Computed values

With r²SCAN, we obtain for NaI (Fm-3m) a TO phonon at Γ of 116 cm⁻¹. Experimentally, it has a zone-centre TO phonon of 117 cm⁻¹ (infrared reflectivity oscillator fit).

With HSEsol, we obtain for WOCl₄ (I4) (remark: the highest polar mode's) a TO phonon at Γ of 865 cm⁻¹.